DFT results

With DFT (r2SCAN), we obtain for MnNSiTh (P4/nmm, #129) a unit cell volume of 143.7 Å³, a number of atoms in the cell of 8 and a volume per atom of 17.96 Å³.
Calculations on FeLi₂Si (F4̄3m, #216) with DFT (r2SCAN) yield a unit cell volume (16 atoms) of 201.3 Å³ and a volume per atom of 12.58 Å³.
Calculations on BaPdAl4 (Cmcm) with DFT (r2SCAN) yield a unit cell volume of 510.5 Å³ and a number of formula units Z of 4.
With hybrid DFT (HSE06), we obtain for BaMgSr (F4̄3m, #216) a unit cell volume (Z = 4) of 648.8 Å³ and a volume per atom of 54.06 Å³.
With hybrid DFT (HSE06), we obtain for Ni₂RuW (I4̄m2, #119) a unit cell volume (8 atoms) of 99.42 Å³.
Calculations on O₁₂Ra₃SrTi₄ (I4mm, #107) with r2SCAN+rVV10 yield a unit cell volume of 526.4 Å³ and a number of atoms in the cell of 40.
Calculations on L12 Pt3Pb (Pm-3m) with DFT (PBEsol) yield a unit cell volume of 67.25 Å³ and a number of formula units Z of 1.
With DFT (PBEsol), we obtain for CoFe₂RuSi₄Sr₂ (C222, #21) a unit cell volume of 330.9 Å³ and a number of atoms in the cell of 20.
With r2SCAN+U, we obtain for AuCuO₂Tl₂ (F222, #22) a unit cell volume (48 atoms) of 980.6 Å³.
Calculations on Au3NbSe3Te (R3m) with HISS yield a unit cell volume (hexagonal axes, Z = 3) of 691.0 Å³.
With r2SCAN+rVV10, we obtain for Zr3AuS (Cmcm) a unit cell volume of 399.6 Å³ and a number of formula units Z of 4.
With hybrid DFT (HSE06), we obtain for L12 LuPt3 (Pm-3m) a unit cell volume (Z = 1) of 66.84 Å³.
With DFT (PBE), we obtain for Sn5Ge4Pb (R3m) a unit cell volume (hexagonal axes) of 981.1 Å³ and a number of formula units Z of 3.
With DFT (r2SCAN), we obtain for Be₂Rh (I4/mmm, #139) a unit cell volume of 59.16 Å³ and a number of formula units Z of 2.
Calculations on PdPtSe₄ (C2/m, #12) with rVV10 yield a unit cell volume (Z = 2) of 256.6 Å³.
With vdW-DF3-opt2, we obtain for ScVFe2 (P4/mmm) a unit cell volume of 51.66 Å³ and a number of formula units Z of 1.
With DFT (r2SCAN), we obtain for gamma-TiCu (P4/nmm) a unit cell volume of 56.60 Å³ and a number of formula units Z of 2.
Calculations on FeO₆Pt₂V (C2/c, #15) with PBE+U yield a unit cell volume of 462.0 Å³, a number of atoms in the cell of 40 and a volume per atom of 11.55 Å³.
With DFT (PBEsol), we obtain for Sc6MoAs2 (P-62m) a unit cell volume (9 atoms) of 179.6 Å³.
Calculations on potassium hexafluorostannate (K₂SnF₆) (Fm3̄m, #225) with PBE0 yield a unit cell volume of 641.9 Å³ and a number of atoms in the cell of 36.
Calculations on Ge₂Sb₂Se₅ (Cm, #8) with PET-OMat-S (machine-learned potential) yield a unit cell volume (Z = 2) of 490.4 Å³ and a volume per atom of 27.24 Å³.
With PBE+D3(BJ), we obtain for stannite copper cadmium tin selenide (I4̄2m, #121) a unit cell volume (Z = 2) of 394.0 Å³ and a volume per atom of 24.62 Å³.
With DFT (r2SCAN), we obtain for MoNi4P (P4/nmm) a unit cell volume (Z = 2) of 140.9 Å³.
With SevenNet-0 (machine-learned potential), we obtain for Si₂Ti₂W (P4/mbm, #127) a unit cell volume of 150.1 Å³, a number of atoms in the cell of 10 and a volume per atom of 15.01 Å³.
Calculations on RbCoTc2O8 (P-3) with r2SCAN+U yield a unit cell volume (Z = 1) of 196.4 Å³.
Calculations on iron oxychloride (FeOCl) (P2/c, #13) with rev-vdW-DF2 yield a unit cell volume of 95.55 Å³ and a number of atoms in the cell of 6.
Calculations on TaMoSe (P4/nmm) with optB86b-vdW yield a unit cell volume of 109.7 Å³ and a number of atoms in the cell of 6.
Calculations on C₄N₈SiSr₂ (I4̄, #82) with DFT (r2SCAN) yield a unit cell volume of 432.6 Å³, a number of atoms in the cell of 30 and a volume per atom of 14.42 Å³.
Calculations on YRe2SiC (Cmcm) with DFT (PBEsol) yield a unit cell volume (20 atoms) of 306.7 Å³.
With hybrid DFT (HSE06), we obtain for NaCaYF6 (P3) a unit cell volume of 110.8 Å³ and a number of atoms in the cell of 9.
With DFT (r2SCAN), we obtain for Cu3In (I4/mmm) a unit cell volume (Z = 2) of 110.5 Å³.
Calculations on KLa₂NaO₈V₂ (P4mm, #99) with SCAN yield a unit cell volume of 187.2 Å³ and a number of formula units Z of 1.